Simulation summary

| crystal | symmetry | functional | ΔE$_{f}$ [eV atom⁻¹] |
|---|---|---|---|
| Ho$_{2}$Cu$_{2}$Zn | P4/mbm, tetragonal | DFT (r2SCAN) | -0.29 |
| mixed-valence perovskite CsAuI$_{3}$ | - | r2SCANh | -0.86 |
| Ca$_{4}$RhN | C2/c, monoclinic | DFT (r2SCAN) | -0.52 |
| Sr$_{2}$LaAl$_{9}$ | R$\bar{3}$m, rhombohedral | DFT (r2SCAN) | -0.30 |